Computed values

rev-vdW-DF2 gives chalcostibite copper antimony disulphide (Pnma, orthorhombic) a total magnetic moment of 0.00 μB per formula unit. r2SCAN+U predicts that Cl8 Ga1 K1 Pu2 (P2/m, monoclinic) has a total spin moment per formula unit of 0.00 μB. r2SCAN+rVV10 gives As1 Au1 Na2 (Cmcm, orthorhombic) a magnetic moment of 0.00 μB per formula unit. LDA predicts that Al2 Co4 Mo1 Ta1 (P4/mmm, tetragonal) (remark: another spin order may be lower) has a total spin moment of 3.52 μB/formula unit. r2SCAN predicts that Ga1 Ge2 Ni3 (P6/mmm, hexagonal) has a total magnetic moment of 0.00 μB/formula unit. r2SCAN predicts that Fe10 Ga4 Ge1 V5 (I4/m, tetragonal) has a M_tot per f.u. of 0.00 Bohr magnetons. r2SCAN gives Au1 La1 Si1 (I4_1md, tetragonal) a M_tot per f.u. of 0.00 Bohr magnetons. PBEsol predicts that Cd4 Cu1 Mn1 Sc2 (Amm2, orthorhombic) (remark: another spin order may be lower) has a net moment of 3.03 μB/formula unit. r2SCAN predicts that Cd4 O1 S3 (Pmn2_1, orthorhombic) has a magnetic moment of 0.00 μB per formula unit. r2SCAN predicts that Co3 Fe1 Mn4 (Immm, orthorhombic) has a total spin moment of 0.00 μB per formula unit. r2SCAN gives Nb1 Si1 (Cmcm, orthorhombic) a net magnetic moment of 0.00 μB per formula unit. r2SCAN gives HfCo3P2 (C2/m) a net moment per formula unit of 0.81 μB. r2SCAN+rVV10 predicts that Cu7 Ge1 Zn4 (Cmmm, orthorhombic) has a magnetic moment of 0.00 μB per formula unit. r2SCAN gives C1 N2 O1 Sr2 (C2/c, monoclinic) a total spin moment of 0.00 μB per formula unit. r2SCAN gives As2 Cs1 Pd2 (P4/mmm, tetragonal) (remark: the magnetic order is undecided) a net magnetic moment of 0.00 μB/formula unit. r2SCAN predicts that Ca7 Gd2 O10 (R-3m, rhombohedral) has a total magnetic moment per formula unit of 0.00 μB. r2SCAN gives Fe3 Rh1 Zr4 (Pmmm, orthorhombic) a total magnetic moment of 2.3 μB per formula unit. r2SCAN predicts that H1 Hf4 Ta3 (I-4m2, tetragonal) has a net magnetic moment of 0.00 μB per formula unit. PBE+D2 predicts that Mn1 Ni2 Sb1 (P4_2/mmc, tetragonal) (remark: not the ground state) has a total spin moment per formula unit of 4.18 μB. r2SCAN+rVV10 predicts that Cd2 S3 Zn1 (Cmc2_1, orthorhombic) has a total spin moment of 0.00 μB/formula unit. PBE predicts that Al1 Au1 Hf1 (F-43m, cubic) has a total spin moment of 0.00 μB/formula unit. r2SCAN gives Be2 Ni1 (P-3m1, trigonal) a net moment of 0.00 μB/formula unit. HSE06 predicts that Ca1 Ir1 O6 Pt1 (P312, trigonal) (remark: another spin order may be lower) has a net moment of 3.00 μB/formula unit. r2SCAN gives Co1 Ga3 Ru2 Sc3 (P-62m, hexagonal) a total magnetic moment per formula unit of 0.44 μB. vdW-DF2 gives Al1 Ga1 O6 V2 (R3, rhombohedral) a total spin moment of 4.0 μB/formula unit. PBEsol gives Cr3 O8 Te1 (Pm, monoclinic) (remark: another spin order may be lower) a net magnetic moment of 6.0 μB per formula unit. r2SCAN+D4 gives Cl2 N4 S1 Zr4 (R-3m, rhombohedral) a magnetic moment of 0.00 μB per formula unit. r2SCAN+rVV10 gives YZnPO (R-3m) a magnetic moment per formula unit of 0.00 μB. PBEsol gives Ba1 Fe1 Ni1 O8 P2 (R3, rhombohedral) (remark: another spin order may be lower) a net magnetic moment of 6.00 μB per formula unit. r2SCAN gives Bi2 O11 Si4 (P1, triclinic) a net magnetic moment of 0.00 μB per formula unit. AM05 predicts that Au1 Fe2 Rh1 (I4/mmm, tetragonal) has a total magnetic moment per formula unit of 6.58 μB. PBEsol predicts that HfMn3Zn8 (P3m1) (remark: another spin order may be lower) has a magnetic moment per formula unit of 8.62 μB.